## Er<sub>4</sub>Rh<sub>7</sub>Sb<sub>6</sub> (Im-3m)
r2SCAN meta-GGA results
C<sub>V</sub> at 50 K: 167 J/(mol K)
C<sub>V</sub> at 100 K: 314 J/(mol K)
C<sub>V</sub> at 200 K: 391 J/(mol K)
C<sub>V</sub> at 298 K: 408 J/(mol K)
C<sub>V</sub> at 600 K: 420 J/(mol K)
C<sub>V</sub> at 1000 K: 423 J/(mol K)

## Ca<sub>2</sub>ZrSe<sub>4</sub> (Pbam)
r2SCAN+rVV10 results
C<sub>V</sub> at 50 K: 60.2 J/(mol K)
C<sub>V</sub> at 100 K: 121.8 J/(mol K)
C<sub>V</sub> at 200 K: 157.5 J/(mol K)
C<sub>V</sub> at 298 K: 166.6 J/(mol K)
C<sub>V</sub> at 600 K: 172.9 J/(mol K)
C<sub>V</sub> at 1000 K: 173.6 J/(mol K)

## LaAgO<sub>2</sub> (P6<sub>3</sub>/mmc)
r2SCAN meta-GGA results
C<sub>V</sub> at 50 K: 28.4 J/(mol K)
C<sub>V</sub> at 100 K: 50.0 J/(mol K)
C<sub>V</sub> at 200 K: 74.8 J/(mol K)
C<sub>V</sub> at 298 K: 86.0 J/(mol K)
C<sub>V</sub> at 600 K: 96.0 J/(mol K)
C<sub>V</sub> at 1000 K: 98.4 J/(mol K)

## cadmium metaphosphate (CdP2O6) (C2/c)
r2SCAN meta-GGA results
C<sub>V</sub> at 50 K: 31.5 J/(mol K)
C<sub>V</sub> at 100 K: 66.6 J/(mol K)
C<sub>V</sub> at 200 K: 114.3 J/(mol K)
C<sub>V</sub> at 298 K: 144.9 J/(mol K)
C<sub>V</sub> at 600 K: 191.7 J/(mol K)
C<sub>V</sub> at 1000 K: 210.6 J/(mol K)

## CaCr<sub>2</sub>Se<sub>4</sub> (P2/m)
r2SCAN meta-GGA results
C<sub>V</sub> at 50 K: 44.8 J/(mol K)
C<sub>V</sub> at 100 K: 107.8 J/(mol K)
C<sub>V</sub> at 200 K: 152.6 J/(mol K)
C<sub>V</sub> at 298 K: 163.8 J/(mol K)
C<sub>V</sub> at 600 K: 172.2 J/(mol K)
C<sub>V</sub> at 1000 K: 173.6 J/(mol K)

## Ba2Zn2Ga2Cr7Sn2O22 (P-3m1)
r2SCAN+U results
C<sub>V</sub> at 50 K: 81 J/(mol K)
C<sub>V</sub> at 100 K: 248 J/(mol K)
C<sub>V</sub> at 200 K: 529 J/(mol K)
C<sub>V</sub> at 298 K: 688 J/(mol K)
C<sub>V</sub> at 600 K: 851 J/(mol K)
C<sub>V</sub> at 1000 K: 895 J/(mol K)

## CaSnV<sub>2</sub>O<sub>8</sub> (C2/m)
r2SCAN meta-GGA results
C<sub>V</sub> at 50 K: 35 J/(mol K)
C<sub>V</sub> at 100 K: 94 J/(mol K)
C<sub>V</sub> at 200 K: 174 J/(mol K)
C<sub>V</sub> at 298 K: 218 J/(mol K)
C<sub>V</sub> at 600 K: 270 J/(mol K)
C<sub>V</sub> at 1000 K: 288 J/(mol K)

## Ca2N2F (C2/c)
r2SCAN meta-GGA results
C<sub>V</sub> at 50 K: 13.0 J/(mol K)
C<sub>V</sub> at 100 K: 43.5 J/(mol K)
C<sub>V</sub> at 200 K: 83.5 J/(mol K)
C<sub>V</sub> at 298 K: 100.0 J/(mol K)
C<sub>V</sub> at 600 K: 116.5 J/(mol K)
C<sub>V</sub> at 1000 K: 121.5 J/(mol K)